Simulation summary

Formula	Space group	System	Theory	Remark	Result
MgAlIO6	P-31c	-	r²SCAN	-	energy above the convex hull 0.0 meV atom⁻¹; atomisation energy per atom 4.41 eV atom⁻¹; theoretical density 4.79 g/cc; formation energy with SOC -1.773 eV atom⁻¹
CoGeF6	R-3	absolute temperature 600 K	r2SCAN+U	-	a-axis lattice thermal conductivity of a single 100 nm grain 2.5 W m-1 K-1; intragrain lattice thermal conductivity along b for a grain size of 100 nm 2.5 W m-1 K-1; c-axis lattice thermal conductivity of a single 100 nm grain 3.2 W m-1 K-1
CrGeIrO6	P42nm	-	r2SCAN+U	-	electron effective mass for density of states calculations 1.2 m_0; effective conduction band density of states (300 K) 3.5e+19 cm^-3; splitting between the lowest CB and the next like-spin CB 0.00 eV; energy distance to the bottom of the conduction band of opposite spin 2.52 eV; valence-band hole effective mass 1.3 m_0; hole DOS mass mdh 3.8 m_0
HfZrMnIr	F-43m	-	r²SCAN	-	CIELAB lightness L* 78; colour parameter a* -3; yellowness (b*) -2; metric chroma C*ab 3
ordered In0.8Ga0.2N	I4/m	-	MACE-MPA-0 (machine-learned potential)	-	G_VRH 95.85 GPa; Young's modulus E in the Hill approximation 243.1 GPa; elastic modulus C11 285.2 GPa; elastic modulus C12 112.6 GPa; elastic modulus C13 125.4 GPa; elastic modulus C33 273.4 GPa
CeMnSi2	Cmcm	-	r²SCAN	-	average atomic basin volume of cerium from Bader analysis 20.5 Å^3; average atomic basin volume of manganese from Bader analysis 13.9 Å^3; average atomic basin volume of silicon from Bader analysis 20.1 Å^3
C14H10ClN3S2	P21	-	r2SCAN+rVV10	-	bulk modulus K 14 GPa
Zr3Mn8Al	Cm	-	r²SCAN	-	C11 156 GPa; C12 25.1 GPa; C13 27.3 GPa; C22 171 GPa; C23 18.2 GPa; C33 171 GPa
ZnAu2F8	P21/c	V_F defect, on the 4e position, fractional coordinates 0.07, 0.1, 0.19	HSE	further charges may be stable	trap level Et − Ev (+/0) 1.42 eV; trap depth Ec − Et (+/0) 2.50 eV
C3H9ClSi	P21/m	at p = 2 GPa	DFT-LDA	doubtful	electron effective mass m* 0.56 m_0
BaAg2In2	I4/mmm	-	r²SCAN	-	Vzz(In) -5.89 ×10²¹ V/m²; asymmetry parameter η of the In EFG tensor 0.00; absolute value of eQV_zz/h at the indium nucleus 110 MHz; highest nuclear quadrupole resonance frequency of indium 18.3 MHz
Mg2TeSe	P3m1	-	r2SCAN and r2SCAN+rVV10	-	largest electro-optic tensor element rij 0.96 pm/V; largest EO figure of merit n³r 9.91 pm/V; highest n³r normalized by the relative permittivity in the field direction 1.32 pm/V
Hf2ZnIn	P4/mmm	-	r²SCAN	-	Vzz(Hf) 14.5 ×10²¹ V/m²; asymmetry parameter η of the Hf EFG tensor 0.05; absolute value of eQV_zz/h at the hafnium nucleus 1180 MHz; highest nuclear quadrupole resonance frequency of hafnium 253 MHz; Vzz(Zn) -5.13 ×10²¹ V/m²; asymmetry parameter η of the Zn EFG tensor 0.00
CaNiIrGa2	I-4m2	-	r²SCAN	-	absolute value of eQV_zz/h at the nickel nucleus 1.29 MHz; highest nuclear quadrupole resonance frequency of nickel 0.646 MHz; Vzz(Ga) -4.91 ×10²¹ V/m²; asymmetry parameter η of the Ga EFG tensor 0.48; absolute value of eQV_zz/h at the gallium nucleus 20.3 MHz; highest nuclear quadrupole resonance frequency of gallium 10.5 MHz
GaB2P3	P3m1	-	HISS	-	elastic modulus C13 51.69 GPa; elastic modulus C33 364.1 GPa; elastic modulus C44 104.2 GPa; polycrystalline Poisson's ratio ν (Hill average) 0.173; hardness (Vickers, empirical estimate) 17.56 GPa; longitudinal acoustic velocity (polycrystalline average) 9.022 km/s
Au5Ag	Amm2	neutral B_i defect, simulation box of 36 atoms	HSE	-	density of states within about 0.4 eV of the Fermi energy 0.233 states/eV per atom